With r2SCAN meta-GGA, we obtain for orthorhombic GeZnZr (Pnma) an ε″ (interband, 0.5 eV) of 72, an ε″ (interband, 0.75 eV) of 44, an ε″ (interband, 1 eV) of 37, an ε″ (interband, 1.25 eV) of 27, an ε″ (interband, 1.5 eV) of 24 and an ε″ (interband, 2 eV) of 23.
With r2SCAN meta-GGA, we obtain for cubic AlMgScZn (F-43m) an ε″ (interband, 3 eV) of 22 and an ε″ (interband, 5 eV) of 6.5.
Calculations on monoclinic Ca8IrMg2 (C2/m) with r2SCAN meta-GGA yield an ε″ (interband, 0.5 eV) of 86, an ε″ (interband, 0.75 eV) of 43, an ε″ (interband, 1 eV) of 23, an ε″ (interband, 1.25 eV) of 15, an ε″ (interband, 1.5 eV) of 9.9 and an ε″ (interband, 2 eV) of 6.7.
With r2SCAN meta-GGA, we obtain for tetragonal Ir2LaScZr (I-4m2) an ε″ (interband, 0.5 eV) of 78, an ε″ (interband, 0.75 eV) of 37, an ε″ (interband, 1 eV) of 26, an ε″ (interband, 1.25 eV) of 23, an ε″ (interband, 1.5 eV) of 28 and an ε″ (interband, 2 eV) of 20.
Calculations on orthorhombic La3Mg4Si4 (Immm) with r2SCAN meta-GGA yield an ε″ (interband, 0.5 eV) of 23, an ε″ (interband, 0.75 eV) of 23, an ε″ (interband, 1 eV) of 20, an ε″ (interband, 1.25 eV) of 17, an ε″ (interband, 1.5 eV) of 19 and an ε″ (interband, 2 eV) of 14.
With r2SCAN meta-GGA, we obtain for hexagonal AuC2PZr4 (P-6m2) an ε″ (interband, 3 eV) of 15 and an ε″ (interband, 5 eV) of 8.5.
With r2SCAN meta-GGA, we obtain for Pr5Co2B6 (R-3m) an ε″ (interband, 3 eV) of 20 and an ε″ (interband, 5 eV) of 7.0.
With r2SCAN meta-GGA, we obtain for tetragonal Cu3GaLa2Sn4 (P-4m2) an ε″ (interband, 3 eV) of 15 and an ε″ (interband, 5 eV) of 8.6.
Calculations on orthorhombic CdCsH (Cmcm) with r2SCAN+rVV10 yield an ε″ (interband, 0.5 eV) of 1.3, an ε″ (interband, 0.75 eV) of 0.41, an ε″ (interband, 1 eV) of 0.29, an ε″ (interband, 1.25 eV) of 1.2, an ε″ (interband, 1.5 eV) of 2.1 and an ε″ (interband, 2 eV) of 3.6.
With r2SCAN meta-GGA, we obtain for tetragonal MoNb4Sb4 (I4/m) an ε″ (interband, 3 eV) of 18 and an ε″ (interband, 5 eV) of 12.
With r2SCAN meta-GGA, we obtain for LaRhCuSn2 (P4/nmm) an ε″ (interband, 0.5 eV) of 45, an ε″ (interband, 0.75 eV) of 27, an ε″ (interband, 1 eV) of 27, an ε″ (interband, 1.25 eV) of 26, an ε″ (interband, 1.5 eV) of 28 and an ε″ (interband, 2 eV) of 20.
With r2SCAN meta-GGA, we obtain for D022 Ni3Ta an ε″ (interband, 3 eV) of 27 and an ε″ (interband, 5 eV) of 12.
With r2SCAN meta-GGA, we obtain for tetragonal GeHf2Ni9 (P4/mmm) an ε″ (interband, 0.5 eV) of 16, an ε″ (interband, 0.75 eV) of 30, an ε″ (interband, 1 eV) of 44, an ε″ (interband, 1.25 eV) of 41, an ε″ (interband, 1.5 eV) of 52 and an ε″ (interband, 2 eV) of 32.
Calculations on half-Heusler FeSbTi with r2SCAN meta-GGA yield an ε″ (interband, 0.5 eV) of 18, an ε″ (interband, 0.75 eV) of 4.8, an ε″ (interband, 1 eV) of 3.6, an ε″ (interband, 1.25 eV) of 6.9, an ε″ (interband, 1.5 eV) of 11 and an ε″ (interband, 2 eV) of 11.
Calculations on C36 Cr2Ti (P6_3/mmc) with r2SCAN meta-GGA yield an ε″ (interband, 0.5 eV) of 53, an ε″ (interband, 0.75 eV) of 53, an ε″ (interband, 1 eV) of 50, an ε″ (interband, 1.25 eV) of 53, an ε″ (interband, 1.5 eV) of 56 and an ε″ (interband, 2 eV) of 37.
With r2SCAN meta-GGA, we obtain for ErPtGe2 (Immm) an ε″ (interband, 3 eV) of 15 and an ε″ (interband, 5 eV) of 10.
With r2SCAN meta-GGA, we obtain for orthorhombic B3Mo3Ni (Cmcm) an ε″ (interband, 0.5 eV) of 66, an ε″ (interband, 0.75 eV) of 59, an ε″ (interband, 1 eV) of 46, an ε″ (interband, 1.25 eV) of 37, an ε″ (interband, 1.5 eV) of 32 and an ε″ (interband, 2 eV) of 29.
Calculations on orthorhombic Ga2Mg8Zn3 (Cmmm) with r2SCAN meta-GGA yield an ε″ (interband, 0.5 eV) of 95, an ε″ (interband, 0.75 eV) of 51, an ε″ (interband, 1 eV) of 29, an ε″ (interband, 1.25 eV) of 24, an ε″ (interband, 1.5 eV) of 23 and an ε″ (interband, 2 eV) of 28.
Calculations on tetragonal GaPt5Si (P4/mmm) with r2SCAN meta-GGA yield an ε″ (interband, 3 eV) of 16 and an ε″ (interband, 5 eV) of 7.4.